Calculated properties

r²SCAN+rVV10 shifted to the HSE06 gap predicts that C12H20ClN5 in P-1 has an onset of direct absorption at 1 per μm of 4.94 eV, a calculated onset above band gap of 0.01 eV, an onset of direct absorption at 10 per μm of 4.99 eV, a direct absorption at 589 nm of 0.00 per μm and an efficiency of an ideal solar cell 0.5 μm thick by direct absorption of 0.0 %.

r²SCAN+rVV10 shifted to the HSE06 gap predicts that C₁₁H₈BrN₃O₃ in #4 has an onset of direct absorption at 1 per μm of 3.20 eV, a calculated onset above band gap of 0.02 eV, an onset of direct absorption at 10 per μm of 3.22 eV, a direct absorption at 589 nm of 0.00 per μm and an efficiency of an ideal solar cell 0.5 μm thick by direct absorption of 2.0 %.

r²SCAN+U+rVV10 shifted to the HSE06 gap predicts that Mn₂Rb₃Br₇ in #139 has an onset of direct absorption at 1 per μm of 4.82 eV, a calculated onset above band gap of 0.38 eV, an onset of direct absorption at 10 per μm of 5.08 eV, a direct absorption at 589 nm of 0.00 per μm and an efficiency of an ideal solar cell 0.5 μm thick by direct absorption of 0.0 %.

r²SCAN+U shifted to the HSE06 gap predicts that KMoS₂O₈ in #147 has an onset of direct absorption at 1 per μm of 4.80 eV, a calculated onset above band gap of 0.83 eV, an onset of direct absorption at 10 per μm of 5.22 eV, a direct absorption at 589 nm of 0.00 per μm and an efficiency of an ideal solar cell 0.5 μm thick by direct absorption of 0.0 %.

r²SCAN shifted to the HSE06 gap predicts that BaTaBF₁₀ in #13 has an onset of direct absorption at 1 per μm of 8.34 eV, a calculated onset above band gap of 0.09 eV, an onset of direct absorption at 10 per μm of 8.90 eV, a direct absorption at 589 nm of 0.00 per μm and an efficiency of an ideal solar cell 0.5 μm thick by direct absorption of 0.0 %.

r²SCAN shifted to the HSE06 gap predicts that BaCl₂O₆ in #43 has an onset of direct absorption at 1 per μm of 7.24 eV, a calculated onset above band gap of 0.11 eV, an onset of direct absorption at 10 per μm of 7.28 eV, a direct absorption at 589 nm of 0.00 per μm and an efficiency of an ideal solar cell 0.5 μm thick by direct absorption of 0.0 %.

r²SCAN shifted to the HSE06 gap + spin-orbit coupling predicts that PbSrGeO₄ in #19 has an onset of direct absorption at 1 per μm of 4.49 eV, a calculated onset above band gap of 0.01 eV, an onset of direct absorption at 10 per μm of 4.58 eV, a direct absorption at 589 nm of 0.00 per μm and an efficiency of an ideal solar cell 0.5 μm thick by direct absorption of 0.0 %.

r²SCAN shifted to the HSE06 gap gives HgCoSe₄C₄N₄ in #82 an onset of direct absorption at 1 per μm of 3.37 eV, a calculated onset above band gap of 0.24 eV, an onset of direct absorption at 10 per μm of 3.41 eV, a direct absorption at 589 nm of 0.00 per μm and an efficiency of an ideal solar cell 0.5 μm thick by direct absorption of 1.7 %.